Simulation summary

Compound, Space group, Method, Maximum local magnetic moment [μB], Magnetic polarization J [T], Modulus of the electron spin polarization P(EF) [%], min(E_non-FM) − EFM [meV per magnetic atom]
CoLa₆Tl₂, "Amm2, #38", r2SCAN+rVV10, 1.31, 0.00, 0.00, -44
CrPt₂, "I4/mmm, #139", DFT-r2SCAN, 2.82, 0.00, 0.00, -381.9